First-principles data

With r²SCAN+rVV10, we obtain for monoclinic PMW in Cm a unit cell volume of 267.6 Å³ and a number of formula units Z of 2.
With r²SCAN+rVV10, we obtain for PbSn3Te4 in Pm-3m a volume of the conventional unit cell (8 atoms) of 260.9 Å³ and a volume per atom of 32.61 Å³.
With r²SCAN, we obtain for ZnRh2O5 in Pmn21 a unit cell volume (Z = 10) of 856.0 Å³.
With PBE+D3(BJ), we obtain for W3ReSe8 in P-6m2 a conventional cell volume (Z = 1) of 236.6 Å³ and a volume per atom of 19.71 Å³.